First-principles data

Mg14NiZn in Amm2, orthorhombic was studied in r²SCAN, where its ρλ along the worst axis equals 16.1 ×10⁻¹⁶ Ω m².

Within r²SCAN, La2MgGa3 in Fmmm, orthorhombic is found to have a ρλ along the worst axis of 32.0 ×10⁻¹⁶ Ω m² and a spin polarisation of the current of 12 %.

Within r²SCAN, YTiSn in P4/nmm, tetragonal is found to have a ρλ along the worst axis of 67.8 ×10⁻¹⁶ Ω m² and a spin polarisation of the current of -22 %.

Co3GeSe5 in P2/m, monoclinic was studied in r²SCAN, where its ρλ along the worst axis equals 84.0 ×10⁻¹⁶ Ω m² and its spin polarisation of the current equals 76 %.

V2Mo3Cr in Cmmm, orthorhombic was studied in r²SCAN, where its ρλ along the worst axis equals 7.98 ×10⁻¹⁶ Ω m².

Within r²SCAN, Ti3MoC3 in Cmcm is found to have a ρλ along the worst axis of 25.7 ×10⁻¹⁶ Ω m².

Ca8Pt2In in C2/m was studied in r²SCAN, where its ρλ along the worst axis equals 34.4 ×10⁻¹⁶ Ω m².

Within r²SCAN, RhIr3ZnB3 in Pmmm, orthorhombic is found to have a ρλ along the worst axis of 28.9 ×10⁻¹⁶ Ω m².

Pt2PdIn in I-4m2, tetragonal was studied in r²SCAN, where its ρλ along the worst axis equals 15.3 ×10⁻¹⁶ Ω m².

CrHfN2 in R-3m was studied in r²SCAN, where its ρλ along the worst axis equals 12.7 ×10⁻¹⁶ Ω m² and its spin polarisation of the current equals -87 %.

Mn2FePt in I-4m2, tetragonal was studied in r²SCAN, where its ρλ along the worst axis equals 14.4 ×10⁻¹⁶ Ω m² and its spin polarisation of the current equals 5 %.

Co2FeGe in P4/mmm, tetragonal was studied in r²SCAN, where its ρλ along the worst axis equals 15.5 ×10⁻¹⁶ Ω m² and its spin polarisation of the current equals 92 %.

Within r²SCAN, Ni2IrInB in P4/mmm, tetragonal is found to have a ρλ along the worst axis of 15.9 ×10⁻¹⁶ Ω m².

La4Pd7Au in P-1, triclinic was studied in r²SCAN, where its ρλ along the worst axis equals 48.3 ×10⁻¹⁶ Ω m².

BaSrGa2Ge2 in P63/mmc was studied in r²SCAN, where its ρλ along the worst axis equals 26.3 ×10⁻¹⁶ Ω m².

Within r²SCAN, Ti5PtSb3 in P63/mcm is found to have a ρλ along the worst axis of 31.5 ×10⁻¹⁶ Ω m².